Calculated properties

r²SCAN predicts that Gd3AlCrS7 (space group P1) has a C45 of 0.8 GPa, a C46 of 1.7 GPa and a C56 of 3.1 GPa.
HSE06 predicts that Au3AgIn3Sb2 (space group I-4m2) (-2% biaxial strain in the (110) plane) has a computed energy band gap of 0.00 eV.
r2SCAN+rVV10 predicts that Hg$_{2}$AuAlSe$_{4}$ (space group I-42m, #121) has a formation energy of -0.38 eV/atom.
strained cells' levels (r2SCAN, without spin-orbit coupling) predicts that GeSbTe$_{3}$ (space group R-3, #148) (temperature: 600, bands: hse06, carriers: holes, doping: 19) has a deformation potential constant for holes of 3.3 eV.
r²SCAN gives Rb$_{3}$Tl$_{2}$PaO$_{6}$ (space group P-3m1, #164) a nearest-neighbour Pa–O distance of 2.15 Å, a nearest-neighbour Tl–O distance of 2.21 Å and a nearest-neighbour Rb–O distance of 2.98 Å.
r²SCAN gives Fr$_{3}$AlGe$_{2}$O$_{7}$ (space group C2/c, #15) an average volume per atom of 20.6 Å³ per atom.
r²SCAN predicts that ZnGaON (space group Pmc21) (remark: signs depend on the cell's orientation) has a second-harmonic generation coefficient d33 of -7.79 pm/V, a second-harmonic generation coefficient d32 of 2.07 pm/V and a second-harmonic generation coefficient d31 of 0.01 pm/V.
PET-OMAD-S (machine-learned potential) predicts that Hf$_{6}$NiGe$_{2}$ (space group P-62m, #189) has a wavenumber of the lowest-lying optical phonon at the Brillouin zone centre (negative if imaginary) of 92.25 cm-1.
r²SCAN gives NaScAs$_{2}$O$_{7}$ (space group C2, #5) a NLO coefficient d$_{powder}$ of 1.10 pm/V, a largest nonlinear optical coefficient d with fundamental and second harmonic polarised in the same direction of 1.79 pm/V and a Miller coefficient of 0.113 pm/V.
r2SCAN+U+rVV10 predicts that FeSb3O6 (space group Ia-3) has an average volume per atom of 14.2 Å³ per atom.
HSE06 gives Cu2HgTiSe4 (space group I-42m) a computed energy band gap of 0.98 eV.
r²SCAN gives Cd3BeO4 (space group Pmn21) (at 300 K) a κ$_{L}$ of 4.9 W/mK, an isotopically pure lattice thermal conductivity of 4.9 W/mK, a κ$_{lat}$ (grain size 100 nm) of 3.3 W/mK, a lattice thermal diffusivity of 2.0 mm²/s, an isochoric heat capacity Cv of 2.45 MJ/(m³ K) and an anharmonic linewidth/frequency (heat-capacity-weighted, %) of 1.9.